Calculated properties

formula	space group	system	theory	remark	result	experimental value
C13H8Br2ClN3O2	P-1	-	r2SCAN+rVV10	-	cell volume per atom 11.6 Å3/atom	-
MgPtZn	Amm2	-	r²SCAN	-	cell volume per atom 15.2 Å3/atom	-
tetragonal BaRuSn4	#140	-	r²SCAN	-	L* 67; CIELAB a* (+ red, − green) 3; b* (CIELAB color) -9; chroma in the CIE L*a*b* colour space 9	-
cubic ordered GaAs0.75P0.25	#215	Ga 2p photoelectron line, reference: gallium, in space group 64	r²SCAN	-	E_B measured from E_VBM 1116.63 eV; chemical shift of the core level 0.23 eV; core-level binding energy shift due to initial-state effects -0.36 eV; screening contribution to the core-level shift 0.59 eV	-
tetragonal Ba2Ca2Sb2S	#139	CB electrons	r2SCAN + SOC	The undoped crystal's own electrons and holes change the coefficient by 10 μV/K or more up to 10¹⁸ per cm³ at 900 K, and the second set's often at heavier doping and lower temperature too. Those values hang on the gap, and on giving electrons and holes the same relaxation time. r2SCAN usually makes a gap too narrow. HSE06 gives these bands a gap of 0.88 eV	Seebeck coefficient S at T = 300 K and doping concentration 1e+18 cm⁻³ -353 μV K⁻¹; Seebeck coefficient S at T = 300 K and doping concentration 1e+19 cm⁻³ -170 μV K⁻¹; Seebeck coefficient S at T = 300 K and doping concentration 1e+20 cm⁻³ -54 μV K⁻¹	-
rhombohedral tetraaluminium tricarbide	-	Al-site Ga, site 6c at 0 0 0.29, in the growth that favours it most	r2SCAN with HSE06 band edges	-	E_form at the VBM (q = 0) 0.85 eV; E_form at the VBM (q = -1) 3.50 eV	-
orthorhombic Sr2CoPdO5	#36	-	r2SCAN+U	-	number of electrons in occupied 3d states per Co atom 7.2; mean energy of the filled cobalt 3d states measured from the valence band edge -2.69 eV; number of electrons in occupied 4d states per Pd atom 8.0; mean energy of the filled palladium 4d states measured from the valence band edge -4.11 eV; number of electrons in occupied 2p states per O atom 5.1; mean energy of the filled oxygen 2p states measured from the valence band edge -2.79 eV	-
tetragonal Na6CdO4	#137	-	r²SCAN	-	one-dimensional rms displacement of Na atoms at 298 K 0.109 Å; one-dimensional rms displacement of Cd atoms at 298 K 0.091 Å; one-dimensional rms displacement of O atoms at 298 K 0.095 Å	-
monoclinic Cu2CdSnSeTe3	#8	+3% uniaxial strain along [010]	N12	-	strain energy E_s 4.146 meV atom⁻¹; uniaxial stress (tension positive) 1.619 GPa	-
La8Ga2Ti2O19	Pm	-	r2SCAN shifted to the HSE06 gap	-	zero-frequency electronic refractive index 1.96; ε_∞ 3.86; refractive index at 589 nm 2.01; long-wavelength birefringence 0.013; double refraction for 589 nm light 0.016; constringence 33	-
rock-salt lead monotelluride	#225	-	r2SCAN, of the electrons alone, at long wavelengths	-	birefringence 0.000; optical index n 4.827	refractive index 5.7 (infrared)
monoclinic FeTi2S4	#12	at 2 GPa	PBEsol	-	calculated band gap E_g 0.00 eV	-
monoclinic CoSi3P3	#4	CB electrons	r2SCAN + SOC	-	maximum S²σ/τ at 300 K 29 ×10¹⁰ W/(m K² s); maximum S²σ/τ at 600 K 49 ×10¹⁰ W/(m K² s); maximum S²σ/τ at 900 K 58 ×10¹⁰ W/(m K² s)	-
KHoP4O12	C2/c	at 600 K	r²SCAN	-	phonon thermal conductivity along the a axis 1.1 W/mK; b-direction phonon thermal conductivity k_ph 0.99 W/mK; lattice thermal conductivity along the c axis 1.0 W/mK	-
Cd4HgS5	R3m	-	PBEsol	-	harmonic average of the effective mass of holes over crystal directions 0.210 mₑ; arithmetic mean of the Voigt and Reuss shear moduli 17.26 GPa; aggregate Young's modulus Y (VRH) 47.34 GPa; elastic stiffness c11 90.46 GPa; elastic stiffness c12 49.68 GPa	-
orthorhombic Cd5ZnTe6	#23	-	MN12-SX	-	calculated widest gap in the density of states around E_F 1.159 eV; calculated HOMO-LUMO gap 1.159 eV	-
monoclinic Tl4AsP3S8Se8	#5	-	HSE06	-	calculated smallest valence-to-conduction band gap at the same k-point 1.803 eV; harmonic average of the effective mass of holes over crystal directions 0.665 mₑ	-
monoclinic TiSnS4	#12	-	r2SCAN+D3(BJ)	-	formation energy from the elements -1.01 eV per atom	-
orthorhombic Fr2LiGaAs2	#72	-	r2SCAN+rVV10	-	energy above the convex hull 0.0 meV atom⁻¹; density 6.21 g/cm3; formation energy E_f calculated with spin–orbit coupling (SOC) -0.680 eV per atom	-
monoclinic Cs6Cl5F	#12	-	r2SCAN+rVV10	-	[10−1] hole mass 2.0 mₑ; hole mass along the b-axis 18 mₑ; [101] hole mass 23 mₑ	-
rhombohedral BaCaRhGa	#160	-	r2SCAN+rVV10	-	reflectance at a wavelength of 450 nm 50 %; reflectance at a wavelength of 550 nm 49 %; reflectance at a wavelength of 633 nm 54 %; reflectance at a wavelength of 650 nm 53 %	-
triclinic C14H16N2O8Zn	#2	-	r2SCAN+rVV10	-	elastic constant C44 13.4 GPa; elastic constant C55 11.7 GPa; elastic constant C66 14.7 GPa; elastic constant C14 -4.8 GPa; elastic constant C15 5.7 GPa; elastic constant C16 -13.7 GPa	-
monoclinic SrGa2As2	#10	-	r2SCAN + SOC	-	spin-splitting energy ΔE (VB) 0.00 meV; valence-band linear Rashba/Dresselhaus spin-splitting coefficient 0.00 eV Å; conduction-electron spin splitting 0.00 meV; k-linear conduction-band spin-splitting coefficient 0.00 eV Å	-
Y6AgSi2S14	P1	-	r²SCAN	-	distance between the nearest silicon and sulfur atoms 2.10 Å; distance between the nearest silver and sulfur atoms 2.56 Å; distance between the nearest yttrium and sulfur atoms 2.72 Å	-
orthorhombic Ba2Pt3Zn	#25	-	r²SCAN	-	incompressibility 69 GPa	-
tetragonal MgCoN	#131	double counting: fixed, bands: pbesol, kelvin: 600	PBEsol+DMFT at 600 K with a fixed double counting	-	magnetic-ion contribution to the states at the poorer edge of the DMFT gap (0 if there is no gap or a wide band sets it) 0.00 %	-
zinc-blende beryllium monoxide	-	-	HSE06	-	calculated band gap E_g 8.68 eV	BeO (P63mc): band gap 10.6 eV
Ba5SnTe6	C2/m	self-trapped electron	r2SCAN+rVV10	no self-trapped carrier was found	trapping energy 0.00 eV	-
LiWSbO6	Pbcn	-	r²SCAN	-	number of electrons in occupied 5d states per W atom 3.1; mean energy of the filled tungsten 5d states measured from the valence band edge -3.51 eV; number of electrons in occupied 5s states per Sb atom 0.7; mean energy of the filled antimony 5s states measured from the valence band edge -8.20 eV; number of electrons in occupied 5p states per Sb atom 1.0; mean energy of the filled antimony 5p states measured from the valence band edge -4.88 eV	-
cubic Cu7Ag	#225	-	r²SCAN	-	unscreened Drude plasma energy 8.69 eV; localised surface plasmon Q factor (−ε_1/ε_2) for 633 nm light 1.4; solar absorptance of an opaque sample 19 %; daylight transmission at 10 nm thickness 41 %; ⟨ε_2^inter⟩ (800–2500 nm) 1.5	-
B4 magnesium monoxide	-	-	r²SCAN	-	linear pressure coefficient of E_g 29.7 meV/GPa; calculated slope of E_g versus the natural logarithm of volume -3.40 eV; calculated direct-gap volume deformation potential a_V -3.40 eV; hydrostatic bulk modulus 115 GPa	MgO (periclase, Fm-3m): bulk modulus 163 GPa
hexagonal NaIrTe2	#194	-	vdW-DF3-opt2	-	cell volume per atom 26.3 Å3/atom	-